Computed values

Formula & Space group & System & Functional & Magnetization M [μB per atom] \\
\hline
TlCuPSe$_3$ & P2$_1$/c, monoclinic & - & DFT (r2SCAN) & 0.00 \\
MgHg2Se3 & Cmc21 & - & r²SCAN+U & 0.00 \\
potassium zinc chromium fluoride (KZnCrF$_6$) & P-31c, trigonal & - & r²SCAN+U & 0.33 \\
tungsten rhenium boride (WReB$_4$) & P-6m2, hexagonal & - & DFT (r2SCAN) & 0.00 \\
zinc hafnium nitride (ZnHfN$_2$) & P3m1, trigonal & - & hybrid DFT (HSE06) & 0.00 \\
CsHg$_3$Bi intermetallic & Cmcm, orthorhombic & - & r²SCAN+rVV10 & 0.00 \\
titanium vanadium carbide (Ti$_2$VC$_3$) & P-3m1, trigonal & - & DFT (r2SCAN) & 0.00 \\
yttrium plutonium oxide (Y$_6$PuO$_{12}$) & R-3, rhombohedral & - & DFT (r2SCAN) & 0.11 \\
Ru$_2$CoCu intermetallic & P-6m2, hexagonal & (11-20) slab, 7.8 Å film & DFT (LDA) & 0.46 \\
Cs$_8$PbMg$_3$(SeO$_4$)$_8$·24H$_2$O & P-1, triclinic & - & DFT (r2SCAN) & 0.00 \\
FeNi5Rh2 & I4/mmm & - & DFT (r2SCAN) & 1.14 \\
hafnium cobalt silicide (Hf$_2$Co$_{12}$Si$_7$) & P-6, hexagonal & - & DFT (r2SCAN) & 0.25 \\
Sr2Co2Ge2N & C2/m & - & DFT (r2SCAN) & 0.00 \\
Co$_5$Zn$_4$ intermetallic & I4/mmm, tetragonal & - & DFT (r2SCAN) & 0.89 \\
cadmium plutonium chloride (CdPuCl$_6$) & C2/m, monoclinic & - & r²SCAN+rVV10 & 0.50 \\
zirconium cobalt hydride (ZrCoH$_3$) & Cmcm, orthorhombic & - & DFT (r2SCAN) & 0.00 \\